DFT results

## HgCdSe2 (Pmn2_1, no. 31), free holes
r²SCAN+SOC results
remark: The undoped crystal's own electrons and holes change the coefficient by 10 μV/K or more up to 10¹⁸ per cm³ at 300 K, up to 10¹⁹ at 600 K and up to 10²⁰ at 900 K, and the second set's often at heavier doping and lower temperature too. Those values, of which some even have their sign reversed, hang on the gap, and on giving electrons and holes the same relaxation time. r2SCAN usually makes a gap too narrow. HSE06 gives these bands a gap of 0.56 eV
max. power factor/τ (Seebeck magnitude ≥ 100 μV/K, T = 300 K): 4.7 ×10¹⁰ W/(m K² s)
max. power factor/τ (Seebeck magnitude ≥ 100 μV/K, T = 600 K): 18 ×10¹⁰ W/(m K² s)